Simulation summary

compound  space group  system  method  remark  electron mobility in the photodiode [cm²/(V s)]  μ_p in the photodiode [cm²/(V s)]
HgZn₂Te₃  Imm2  wavelength: 670, thickness: 2500, diameter: 30, bias: 5, gap: HSE06, bands: semilocal, shift: 0.54  AMSET (on r²SCAN's bands)  with an input set by hand  1000.3  55.9
Ba₂LaAg₅S₆  C2/m  -  AMSET (on r²SCAN's bands)  -  17.3  6.5
SrBiO₃  P2₁/c  wavelength: 580, thickness: 500, diameter: 5, bias: 0, gap: HSE06, bands: semilocal, electron mobility: 30, hole mobility: 30  a device simulation on DFT inputs  with an input set by hand  30.0  30.0